rhombohedral NbAg₃Se₃Te (space group R3m) / PET-OMAD-S (machine-learned potential) / formation enthalpy -0.3 eV/atom
alpha-magnesium sesquicarbide / r²SCANh / formation enthalpy 0.1 eV/atom; vs experiment: formation enthalpy = 79.5 kJ/mol (298 K)
triclinic C₁₆H₈O₃ (space group P1̄) / r²SCAN+rVV10 / formation enthalpy -0.1 eV/atom
monoclinic SnGa₄Se₇ (space group Pc) / HSE06 / formation enthalpy -0.7 eV/atom
triclinic NiKC₁₃NF₄ (space group P1) / r²SCAN+rVV10 / formation enthalpy -0.6 eV/atom
Mo3S4Te2 (space group P3m1) / r²SCAN+rVV10 (remark: doubtful: it includes the strain energy of another functional's geometry) / formation enthalpy -0.7 eV/atom
ScAlBr6 (space group C2) / r²SCAN+rVV10 / formation enthalpy -1.6 eV/atom
rhombohedral TcAg₂I₆ (space group R3̄) / LDA (remark: doubtful: it includes the strain energy of another functional's geometry) / formation enthalpy -0.4 eV/atom
orthorhombic GaCu₄Ca (space group Cmmm) / r²SCAN / formation enthalpy -0.2 eV/atom
monoclinic BiPbSnSbO₄Cl₂ (space group Cm), 2/2 SL / LAK / formation enthalpy -1.6 eV/atom
monoclinic Ti₂CoY₂N₅ (space group Cm) / r²SCAN / formation enthalpy -1.5 eV/atom
BeMg3SeTe3 (space group Amm2) / r²SCAN / formation enthalpy -1.0 eV/atom
orthorhombic Nb₂TaAsSb₂ (space group Imm2) / PET-OMAD-S (machine-learned potential) / formation enthalpy -0.3 eV/atom
monoclinic PtS₂O₈ (space group C2/m) / MACE-MPA-0+D3(BJ) (machine-learned potential) / formation enthalpy -1.2 eV/atom
K6Fe2O5 (space group Cm) / SOGGA (remark: doubtful: it includes the strain energy of another functional's geometry) / formation enthalpy -1.2 eV/atom
tetragonal AlTiSc₂O (space group P4/mmm) / OFR2 / formation enthalpy -1.4 eV/atom
monoclinic LiCaMg₄Cr₄Si₅O₂₄As (space group C2) / r²SCAN+U / formation enthalpy -2.8 eV/atom
tetragonal TiSiSb (space group P4/nmm) / mBEEF / formation enthalpy -0.5 eV/atom
K4(O2)6Cl (space group Im-3) / r²SCAN / formation enthalpy -0.7 eV/atom
tetragonal MoCrB (space group P4/mbm), 1/1 SL / TM (remark: doubtful: it includes the strain energy of another functional's geometry) / formation enthalpy -0.4 eV/atom
trigonal GaBaPO (space group P3m1) / MACE-MPA-0 (machine-learned potential) / formation enthalpy -1.5 eV/atom
hexagonal In₄Sc₃Si₂ (space group P6̄2m) / r²SCAN / formation enthalpy -0.3 eV/atom
orthorhombic Tl₂K₂RbCl₅ (space group Immm) / r²SCAN+rVV10 / formation enthalpy -1.8 eV/atom
tetragonal SnHg₂GeAs₄ (space group I4̄) / r²SCAN+rVV10 / formation enthalpy 0.0 eV/atom
orthorhombic AgCeKS₃ (space group Cmcm) / r²SCAN+rVV10 / formation enthalpy -1.5 eV/atom
monoclinic SnTaS₄ (space group C2/m), nanosheet, 1 monolayer / HSE06+D3(BJ) (remark: doubtful: it includes the strain energy of another functional's geometry) / formation enthalpy -0.7 eV/atom
monoclinic Cu₃SrSb₂ (space group C2/m) / r²SCAN / formation enthalpy -0.4 eV/atom
orthorhombic SnIn₂Pd₈ (space group Immm) / r²SCAN / formation enthalpy -0.5 eV/atom
cubic Pt₃IrTi₄Ge₄ (space group P4̄3m) / PET-OMAD-S (machine-learned potential) / formation enthalpy -0.9 eV/atom
orthorhombic Zn₃La₂Si (space group Fmmm) / GGA-PBEsol / formation enthalpy -0.5 eV/atom
tetragonal RuRb₅O₄ (space group P4/nmm) / r²SCAN+rVV10 / formation enthalpy -1.2 eV/atom
monoclinic PdY₃Si₃ (space group C2/m) / r²SCAN / formation enthalpy -1.0 eV/atom